Calculated properties

Q: What does r2SCAN give for ZnBeSe2 (Pmn21, no. 31)?
A: The refractive index for light polarized along the a axis is 2.432, the refractive index for polarisation parallel to the b-axis is 2.467 and the refractive index n_c (E ∥ c) is 2.439.